r²SCAN+rVV10 run on monoclinic CsAgBiBr6 (space group #5) finished: spacing between the uppermost valence band and the next one of like spin = 0.22 eV
DFT-r2SCAN run on monoclinic Ba2SrF8 (space group #12) finished: spacing between the uppermost valence band and the next one of like spin = 0.00 eV